Simulation summary

Q: What does HSE give for 1T-MnTe<sub>2</sub>?
A: The net magnetic moment per formula unit is 3.18 μB.

Q: What does r²SCAN give for MnPtNi<sub>2</sub> (P4/mmm, #123)?
A: The net magnetic moment per formula unit is 5.46 μB.

Task: estimate the GGA-PBE result for NaCoAsO<sub>4</sub> (P2<sub>1</sub>, #4).
Answer: net magnetic moment per formula unit 0.00 μB

Q: What does r²SCAN give for Cu<sub>2</sub>PdGeO<sub>5</sub> (P2/m, #10)?
A: The net magnetic moment per formula unit is 0.00 μB.

Q: What does r²SCAN give for LaYIrO<sub>5</sub> (P2/m, #10)?
A: The net magnetic moment per formula unit is 0.00 μB.

Task: estimate the r2SCANh result for Ag<sub>2</sub>MgSiS<sub>4</sub> (I-42m, #121).
Answer: net magnetic moment per formula unit 0.00 μB

Q: What does r2SCAN+U give for Li4Fe3VO8 (R-3m)?
A: The net magnetic moment per formula unit is 13.00 μB.

Task: estimate the r²SCAN result for La2NbSiN5 (Cc).
Answer: net magnetic moment per formula unit 0.00 μB